| formula | functional | remark | vibrational entropy at 300 K [k_B per atom] | vibrational zero-point energy [meV/atom] |
|---|---|---|---|---|
| amorphous 79ZrO₂·13.3ZnO·2.6Nb₂O₅·5.1TeO₂ | r2SCAN+rVV10 | a learned potential made the glass | 2.37 | 66.7 |
| amorphous As₃₃Te₆₇ | r2SCAN+rVV10 | a learned potential made the glass | 5.80 | 19.6 |
| amorphous 52.5SiO₂·35.8HfO₂·11.7Y₂O₃ | r2SCAN+rVV10 | a learned potential made the glass | 2.13 | 83.8 |
| amorphous 66ZrO₂·34TiO₂ | r2SCAN+rVV10 | a learned potential made the glass | 2.16 | 70.8 |
| amorphous Al62Si38 oxynitride with 43% N | r2SCAN+rVV10 | a learned potential made the glass | 1.48 | 98.9 |
| amorphous 78SnO₂·22SiO₂ | r2SCAN+rVV10 | a learned potential made the glass | 2.21 | 76.5 |
| amorphous Hf37Al33Sc30 oxide | r2SCAN+rVV10 | a learned potential made the glass | 2.09 | 75.1 |
| amorphous Si₀.₇₈B₀.₁₃Ca₀.₀₉O₁.₅₈₁N₀.₁₇₆ | r2SCAN+rVV10 | a learned potential made the glass | 1.67 | 105 |
| amorphous W₇₀Si₂₀P₁₀ | DFT (r2SCAN) | a learned potential made the glass | 3.88 | 36.4 |
| amorphous Fe₆₈Ta₆B₂₆ | DFT (r2SCAN) | a learned potential made the glass | 2.87 | 52.4 |
| amorphous Sn53Zn47 oxide | r2SCAN+rVV10 | a learned potential made the glass | 2.57 | 64.3 |
| amorphous 63.3HfO₂·19Lu₂O₃·7.6La₂O₃·10.1SiO₂ | r2SCAN+rVV10 | a learned potential made the glass | 2.59 | 65.7 |
| amorphous Si₀.₆₇Ca₀.₃₃O₁.₂₅₆N₀.₂₇₆ | r2SCAN+rVV10 | a learned potential made the glass | 1.85 | 93.2 |
| amorphous 68.4SiO₂·23.7Al₂O₃·7.9B₂O₃ | r2SCAN+rVV10 | a learned potential made the glass | 1.66 | 103 |
| amorphous Si94B6 oxide | r2SCAN+rVV10 | a learned potential made the glass | 1.67 | 106 |
| amorphous Al₉₀La₁₀ | DFT (r2SCAN) | a learned potential made the glass | 3.55 | 38.3 |